Electron transport in ordered Ga0.5Al1.5O3 in R-3 was studied in HSE06+SOC, where its maximum power factor per unit relaxation time (PF/τ) at 300 K equals 2.6 ×10¹⁰ W/(m K² s), its maximum power factor per unit relaxation time (PF/τ) at 600 K equals 7.0 ×10¹⁰ W/(m K² s) and its maximum power factor per unit relaxation time (PF/τ) at 900 K equals 13 ×10¹⁰ W/(m K² s).